Simulation summary

r2SCAN gives rhombohedral Sc5Hf3N8 [R-3m, No. 166] a reflectance (450 nm) of 12 %, a reflectance (550 nm) of 9 %, a reflectance (633 nm) of 81 % and a reflectance (650 nm) of 84 %.

r2SCAN predicts that Pd8Sn2Se [C2/m] has a reflectance (450 nm) of 48 %, a reflectance (550 nm) of 57 %, a reflectance (633 nm) of 60 % and a reflectance (650 nm) of 60 %.

r2SCAN gives L12 Zr3Al a reflectance (450 nm) of 59 %, a reflectance (550 nm) of 59 %, a reflectance (633 nm) of 52 % and a reflectance (650 nm) of 53 %.

r2SCAN gives D022 VPt3 a reflectance (450 nm) of 64 %, a reflectance (550 nm) of 65 %, a reflectance (633 nm) of 61 % and a reflectance (650 nm) of 62 %.

r2SCAN gives orthorhombic Sr2Au2Ge3 [Cmcm, No. 63] a reflectance (450 nm) of 52 %, a reflectance (550 nm) of 48 %, a reflectance (633 nm) of 44 % and a reflectance (650 nm) of 44 %.

r2SCAN gives tetragonal NbAu4Zn3 [P4/mmm, No. 123] a reflectance (450 nm) of 59 %, a reflectance (550 nm) of 56 %, a reflectance (633 nm) of 58 % and a reflectance (650 nm) of 61 %.

r2SCAN predicts that orthorhombic Ca4Pd3Ge [Pmm2, No. 25] has a reflectance (450 nm) of 44 %, a reflectance (550 nm) of 50 %, a reflectance (633 nm) of 49 % and a reflectance (650 nm) of 50 %.

r2SCAN gives NpOS [P4/nmm] a reflectance (450 nm) of 29 %, a reflectance (550 nm) of 29 %, a reflectance (633 nm) of 29 % and a reflectance (650 nm) of 29 %.

r2SCAN predicts that tetragonal V2RhAl2 [I4/mmm, No. 139] has a reflectance (450 nm) of 47 %, a reflectance (550 nm) of 50 %, a reflectance (633 nm) of 49 % and a reflectance (650 nm) of 49 %.

r2SCAN predicts that YPd2Cu [I4/mmm] has a reflectance (450 nm) of 47 %, a reflectance (550 nm) of 48 %, a reflectance (633 nm) of 46 % and a reflectance (650 nm) of 46 %.

r2SCAN predicts that rhombohedral Sc3Ir4In [R-3m, No. 166] has a reflectance (450 nm) of 37 %, a reflectance (550 nm) of 49 %, a reflectance (633 nm) of 57 % and a reflectance (650 nm) of 58 %.

r2SCAN predicts that trigonal CaCo2ZnGe2 [P-3m1, No. 164] has a reflectance (450 nm) of 39 %, a reflectance (550 nm) of 50 %, a reflectance (633 nm) of 53 % and a reflectance (650 nm) of 54 %.

r2SCAN gives orthorhombic Cu6Al5 [Cmmm, No. 65] a reflectance (450 nm) of 69 %, a reflectance (550 nm) of 69 %, a reflectance (633 nm) of 63 % and a reflectance (650 nm) of 61 %.

r2SCAN gives Y2Ru3IrGe4 [P-4m2] a reflectance (450 nm) of 38 %, a reflectance (550 nm) of 46 %, a reflectance (633 nm) of 44 % and a reflectance (650 nm) of 45 %.

r2SCAN predicts that tetragonal Y2NbRu5B2 [P4/mbm, No. 127] has a reflectance (450 nm) of 55 %, a reflectance (550 nm) of 52 %, a reflectance (633 nm) of 48 % and a reflectance (650 nm) of 47 %.

r2SCAN predicts that tetragonal Zr4NiIr [I422, No. 97] has a reflectance (450 nm) of 55 %, a reflectance (550 nm) of 59 %, a reflectance (633 nm) of 60 % and a reflectance (650 nm) of 60 %.